DFT results

crystal, space group, case, method, result
La3 O6 Sn1, R3̄, cadmium in an interstitial position, "the study of a defect (r²SCAN, against HSE06's band edges, with one trapped carrier's self-interaction removed)", "defect's formation energy in mid-gap, under the growth that favours it 1.65 eV; interstitial's formation energy in mid-gap, from its element 1.65 eV"
BaO, P63/mmc, Cs on Ba's site, "the study of a defect (r²SCAN, against HSE06's band edges, with one trapped carrier's self-interaction removed)", "defect's formation energy in mid-gap, under the growth that favours it -0.27 eV"
Cu2 Ge1 S1 Te3 Zn1, Cm, chlorine in an interstitial position, "the study of a defect (r²SCAN+rVV10, against HSE06's band edges)", "defect's formation energy in mid-gap, under the growth that favours it 2.22 eV; interstitial's formation energy in mid-gap, from its element 0.74 eV"
anti-Ruddlesden–Popper Ca₄Bi₂O, -, beryllium in an interstitial position, "the study of a defect (r²SCAN+rVV10, against HSE06's band edges)", "defect's formation energy in mid-gap, under the growth that favours it 2.20 eV; interstitial's formation energy in mid-gap, from its element 2.16 eV"
Ge1 O4 Po1, I4₁/amd, gallium substituting for germanium, "the study of a defect (r²SCAN, against HSE06's band edges)", "defect's formation energy in mid-gap, under the growth that favours it -0.07 eV"